Simulation summary

amorphous Si19.8Al18.3O52.1N9.9 by r2SCAN+rVV10 (remark: a learned potential made the glass) => material density 2.80 g/cm³
tetragonal BeZnSnSiP4 (I-4, tetragonal) by PET-MAD-S 1.6 (machine-learned potential) (remark: without LO-TO splitting) => highest-frequency Γ mode without LO–TO splitting 529 cm-1
orthorhombic Sc3Zr4Al (Immm, orthorhombic) by r2SCAN => unscreened free-electron (Drude) plasma energy 2.90 eV, unscreened plasma energy (minimum over polarisation directions) 2.09 eV, lowest volume plasmon energy E_p 14.92 eV, solar absorptance at zero transmittance 41 %, luminous transmittance of a 10 nm thick film 19 %, hyperbolic spectral bandwidth Δ(ħω) 0.00 eV
zinc-blende gallium monoarsenide (F-43m, cubic), interstitial Mo (Mo_i) by r2SCAN with HSE06 band edges => E_ZPL (hole capture, initial charge 0) 0.78 eV, Franck-Condon shift d_FC for capture of a hole by a center of charge 0 0.17 eV, mean phonon energy E_ph for capture of a hole by the 0 charge state 21 meV, HR factor S, lower limit (h⁺ capture, charge state 0) 8.1, classical energy barrier for hole capture by multiphonon emission at charge 0 0.54 eV, emission peak energy for radiative hole capture in charge state 0 0.61 eV
AuAl2 in contact with ZnO (10-10) by r2SCAN => γ_int -2.65 J/m²
cubic ZnIrTe (F-43m, cubic) by r2SCAN+rVV10 => shear modulus G 24 GPa, Young's modulus of elasticity 67 GPa
P63/mmc V2AlC(0001) on P63/mmc Co(0001) by r2SCAN+rVV10 => ideal work of separation (W_sep) 5.27 J/m², minimum atom–atom distance between film and substrate 2.35 Å, contact potential across the interface -0.135 eV
tetragonal Ni4RhZn5 (P4/mmm, tetragonal) by r2SCAN => shear modulus G 50.4 GPa, Young's modulus of elasticity 138 GPa, Poisson's ratio σ 0.37, D_calc 9.26 g/cm³, B 175 GPa, A_U 16
orthorhombic TlFe2Se2(110) (Cmcm, orthorhombic), Se termination above Tl, from the bulk band edges by r2SCAN => surface ionization energy 4.0 eV
orthorhombic MoPt2 (Immm, orthorhombic) by r2SCAN => NN Pt–Pt separation 2.71 Å, NN Mo–Mo separation 2.76 Å
cubic TiMnNiGa (F-43m, cubic) by r2SCAN+SOC => nickel orbital moment m_orb for S ∥ c 0.015 μB, Ni orbital moment for magnetization along the a axis 0.003 μB
Nd2Hf2O7 (Fd-3m) by r2SCAN => average volume per atom 14 Å^3/atom
monoclinic SrGe3S4 (Pm, monoclinic), at 600 K by r2SCAN => median phonon mean free path for heat conduction 3.8 nm, median heat-carrier speed 1.9 km s⁻¹, median lifetime of the phonons responsible for heat conduction 2.1 ps
triclinic Ca(BC4N4)2·3H2O (P-1, triclinic) by r2SCAN+rVV10 => electron effective mass at 7° from the a axis 8.8 m0, effective electron mass at 23° to the b* axis 14 m0
monoclinic Sc2TiN3(10-1) (C2/m, monoclinic) by r2SCAN => E_vac − E_F 2.4 eV
orthorhombic ErNiGa2 (Cmcm, orthorhombic) by r2SCAN => largest phonon frequency in the Brillouin zone 247 cm-1, first moment of the normalized phonon density of states 150 cm-1, T_D derived from the average phonon frequency 287 K, width of the largest phonon bandgap 0 cm-1, zero-point energy 27.8 meV atom⁻¹, specific heat capacity at constant volume c_V (T = 298 K) 0.260 J/(g K)
tetragonal La6GaSn (P4/mmm, tetragonal) by r2SCAN => E_form -0.4 eV per atom
Hg2Cd4SeTe5 (P3m1) by MACE-MPA-0 (machine-learned potential) => lowest ω_opt(Γ) (< 0 if imaginary) 15.70 cm-1
amorphous BN (2.735 g/cc) by r2SCAN+rVV10 (remark: a learned potential made the glass) => average BEC of B 2.21 e, average BEC of N -2.21 e
monoclinic PdHF6 (C2/m, monoclinic), -1.5% biaxial strain in the (001) plane by rev-vdW-DF2 => average volume per atom 12 Å^3/atom
Rb2SnCl6 (100) deposited on CdO (100) by r2SCAN+rVV10 with HSE06 band edges => ΔE_v (film relative to the substrate) -1.55 eV, ΔE_c (film relative to the substrate) 1.35 eV
a-B0.6Ta0.4O1.9 on GaN by r2SCAN with hybrid band edges (remark: a learned potential made the glass) => ΔE_v (semiconductor relative to the insulator) 1.749 eV
GeSi2 (P-3m1), -0.5% biaxial strain in the (0001) plane by r2SCAN => average volume per atom 21 Å^3/atom
orthorhombic Tb3Ir2Ge3 (Cmcm, orthorhombic) by r2SCAN => orbital-resolved DOS at E_F for Tb 5d (eV⁻¹ per Tb atom) 0.39, orbital-resolved DOS at E_F for Ir 5d (eV⁻¹ per Ir atom) 0.43, orbital-resolved DOS at E_F for Ge 4s (eV⁻¹ per Ge atom) 0.016, orbital-resolved DOS at E_F for Ge 4p (eV⁻¹ per Ge atom) 0.28
Cs6BaF8 (Fm-3m) by r2SCAN => closest Ba–F contact distance 2.58 Å, closest Cs–F contact distance 3.00 Å
P-3m1 CaZn2As2(10-11) on P21/c HfO2(10-1) by r2SCAN+rVV10 with HSE06 band edges => ΔE_v (film relative to the substrate) 3.96 eV, ΔE_c (film relative to the substrate) -0.487 eV
orthorhombic Sr2IrPdIn4 (Amm2, orthorhombic) by r2SCAN => closest Ir–In contact distance 2.77 Å, closest Pd–In contact distance 2.80 Å, closest Sr–Ir contact distance 3.05 Å, closest Sr–Pd contact distance 3.05 Å
monoclinic CsTl2Pb (P21/m, monoclinic) by r2SCAN => density of states at the Fermi level with spin-orbit coupling 0.43 per eV per atom
KIrS2 (P-3m1) by r2SCAN+D3(BJ) => static ε_r 9
tetragonal CsF2 (I4/mmm, tetragonal), +5.4% shear strain between [110] and [001] by HISS => lowest ω_opt(Γ) (< 0 if imaginary) 113.3 cm-1
orthorhombic K3Na6As2P (Immm, orthorhombic), +1.5% biaxial strain in the (010) plane by PET-OMat-S (machine-learned potential) => strain energy per atom 1.172 meV atom⁻¹, average in-plane normal stress (+ tensile, − compressive) 0.494 GPa
KV5Te8 (C2/m) by r2SCAN+rVV10 => closest V–Te contact distance 2.67 Å, closest K–Te contact distance 3.71 Å